We ran r2SCAN on the rhombohedral CaPbMg7Si7F48(02-21) surface in R3 (remark: may be polar) and found that its surface energy is 0.87 J/m2. We ran r2SCAN on Ta on AlGaAs2(001) and found that its γ_int is 0.75 J/m2. We ran r2SCAN on orthorhombic HoSeF in Pnma and found that its electron density-of-states effective mass is 1.0 mₑ, its 300 K effective density of conduction-band states N_C is 2.6e+19 cm⁻³, its gap to the next-higher conduction band is 0.00 eV, its effective mass of a hole (m*_h) is 0.57 mₑ, its density-of-states mass m_d* for holes is 0.70 mₑ and its hole effective density of states (Nv) at 300 K is 1.5e+19 cm⁻³. When tetragonal Hg2AuInS4 in I-42m is calculated with r2SCAN+rVV10, the number of electrons in occupied 5d states per Hg atom is 9.9, the mercury 5d band centre (filled states only, Fermi level at zero) is -6.97 eV, the number of electrons in occupied 5d states per Au atom is 9.7, the gold 5d band centre (filled states only, Fermi level at zero) is -3.01 eV, the number of electrons in occupied 5s states per In atom is 1.0 and the indium 5s band centre (filled states only, Fermi level at zero) is -7.27 eV. When rhombohedral YTi6Ge4 in R-3m is calculated with r2SCAN, the ρ × λ (worst axis) is 38.5 ×10⁻¹⁶ Ω m² and the transport spin polarization P_t is -22 %. We ran PBEsol on Sc4Ga2N in I4/mmm (on the lattice of Y4Ga2N) (remark: doubtful) and found that its phonon-limited in-plane resistivity ρ_ab at 300 K is 574.4 μΩ·cm, its phonon-limited resistivity along the c axis at 300 K is 722.0 μΩ·cm, its electron-phonon interaction constant lambda is 1.968 and its electronic mean free path ℓ at 300 K is 0.844 nm. We ran r2SCAN on orthorhombic Y2IrPdSi4 in Amm2 and found that its absorption cross section per particle volume (C_abs/V) for a small sphere immersed in water, 400 to 700 nm is 19 μm²/μm³ and its absorption cross section per particle volume (C_abs/V) for a small sphere immersed in water, 700 to 1350 nm is 7.0 μm²/μm³. When PtAsS in P213 is calculated with r2SCAN, the reflectance at 450 nm is 40 %, the reflectance at 550 nm is 37 %, the reflectance at 633 nm is 29 % and the reflectance at 650 nm is 29 %.